Simulation summary

| crystal | symmetry | case | theory | remark | result |
|---|---|---|---|---|---|
| Mg<sub>4</sub>Zr<sub>5</sub> | #194 | - | r²SCAN | - | mass density 4.51 g/cm³; cohesive energy E<sub>c</sub> 3.89 eV/atom; total density of states (TDOS) at E<sub>F</sub> 0.667 per eV per atom |
| C6H3CsN2O6 | P-1 | - | r²SCAN+rVV10 | - | B/G 2.55; longitudinal sound velocity 3.45 km/s; speed of sound (transverse waves) 1.75 km/s; average speed of sound 1.96 km/s; θ<sub>D</sub> 259 K; minimum lattice thermal conductivity κ<sub>min</sub> 0.76 W m-1 K-1 |
| NaCu<sub>5</sub>O<sub>2</sub>(SeO<sub>3</sub>)<sub>2</sub>Cl<sub>3</sub> | #62 | - | r²SCAN+U | - | net magnetic moment μ 0.00 μB per atom |
| In2TeSe | Cm | +3% uniaxial strain along [010], other dimensions held | r²SCAN+D3(BJ) | doubtful: it relaxed to a cell whose proportions differ from the given one's by over 8% | lowest Γ-point phonon frequency excluding acoustic modes (imaginary reported as negative) 59.01 1/cm |
| AlInN<sub>2</sub> (010) [wurtzite (10-10)]/Cu<sub>2</sub>CdSiSe<sub>4</sub> (110) | - | - | r²SCAN+rVV10 | - | ideal work of separation (W<sub>sep</sub>) 0.894 J m-2; minimum distance across the interface d<sub>min</sub> 1.95 angstrom; interface dipole barrier -0.0804 eV |
| HfMn3Rh4 | Im-3m | - | r²SCAN | - | absorption cross section per unit volume of a small sphere in water from 400 to 700 nm 14 μm²/μm³; absorption cross section per unit volume of a small sphere in water from 700 to 1350 nm 4.4 μm²/μm³ |
| LaAuGa | #187 | - | r²SCAN | - | calculated bandgap 0.00 eV |
| Y<sub>2</sub>RhZn<sub>16</sub> | #160 | - | r²SCAN | - | L* 80; redness (a*) 1; b* (CIELAB color) -1; C* (CIELAB color) 2 |